Simulation summary

Q: What does r2SCAN give for SrCaB12 (strontium calcium boride) [Fm-3m, No. 225]?
A: The states at the Fermi level per eV per atom of its element (Sr 4d) is 0.019, the states at the Fermi level per eV per atom of its element (Ca 3d) is 0.018 and the states at the Fermi level per eV per atom of its element (B 2p) is 0.011.

Q: What does r2SCAN+U give for Ba4YbMn3O12 (barium ytterbium manganese oxide) [R-3m, No. 166]?
A: The states at the Fermi level per eV per atom of its element (Ba 5d) is 0.008, the states at the Fermi level per eV per atom of its element (Yb 5d) is 0.004, the states at the Fermi level per eV per atom of its element (Yb 4f) is 1.00, the states at the Fermi level per eV per atom of its element (Mn 3d) is 0.054 and the states at the Fermi level per eV per atom of its element (O 2p) is 0.16.